Calculated properties

When ordered Hf$_{0.5}$Zr$_{0.5}$Rh (Amm2) is calculated with DFT-r2SCAN, the reflectance (450 nm) is 50 %, the reflectance (550 nm) is 51 %, the reflectance (633 nm) is 56 % and the reflectance (650 nm) is 56 %.

When CaMgPd (P$\bar{6}$2m) is calculated with DFT-r2SCAN, the reflectance (450 nm) is 53 %, the reflectance (550 nm) is 70 %, the reflectance (633 nm) is 76 % and the reflectance (650 nm) is 77 %.

We ran DFT-r2SCAN on Pd$_2$ZnAl$_2$ (P4/mbm) and found that its reflectance (450 nm) is 61 %, its reflectance (550 nm) is 63 %, its reflectance (633 nm) is 58 % and its reflectance (650 nm) is 57 %.

We ran DFT-r2SCAN on NbRhP (Pnma) and found that its reflectance (450 nm) is 51 %, its reflectance (550 nm) is 52 %, its reflectance (633 nm) is 54 % and its reflectance (650 nm) is 55 %.